{"formula": "MgSn₂S₂Se", "sg": "Immm, orthorhombic", "xc": "PET-OMat-S (machine-learned potential)", "lowest optical-branch frequency at the BZ center (negative for an imaginary mode) [cm-1]": -93.46}
{"formula": "beta-beryllium oxide", "case": "Mg substituting for Be (Mg_Be)", "xc": "DD-RSH-CAM", "ε(0/2-) − Ev [eV]": 10.22, "Ec − ε(0/2-) [eV]": 1.12}
{"formula": "SrNi5", "sg": "P6/mmm", "xc": "r2SCAN", "single-crystal elastic constant C11 [GPa]": 181, "single-crystal elastic constant C12 [GPa]": 86.3, "single-crystal elastic constant C13 [GPa]": 90.2, "single-crystal elastic constant C33 [GPa]": 257, "single-crystal elastic constant C44 [GPa]": 70.5}
{"formula": "La₄Pd₂Ag₅", "sg": "P2/m, monoclinic", "xc": "r2SCAN", "unit-cell parameter a [Å]": 7.503, "b [Å]": 3.978, "c [Å]": 9.235, "theoretical density [g/cc]": 7.907, "average distance from each atom to its closest neighbor [Å]": 2.902, "lattice angle β of the conventional cell [degrees]": 94.80}
{"formula": "interface between largely disordered Tl₃Zr and amorphous Al₂O₃", "xc": "r²SCAN with HSE06 band edges", "remark": "a learned potential made the glass; doubtful", "p-type Schottky barrier [eV]": 4.499}
{"formula": "Sr₂Ni(PO₄)₂", "sg": "P2₁/c, monoclinic", "xc": "r²SCAN+U", "300 K effective density of valence-band states NV [per cm³]": 3.2e+20, "splitting between the top valence band and the next same-spin band [eV]": 0.00, "magnitude of the VBM offset between spin channels [eV]": 0.21}
{"formula": "VNi", "sg": "P2₁/m, monoclinic", "xc": "HSE06", "lowest optical-branch frequency at the BZ center (negative for an imaginary mode) [cm-1]": 126.2}
{"formula": "amorphous Al₀.₅₅Si₀.₄₅O₀.₉₉₂N₀.₄₈₉", "xc": "a learned potential", "mass per unit volume [g/cc]": 2.810, "atomic number density [atoms/nm³]": 83.633, "mean coordination of the cations": 4.151}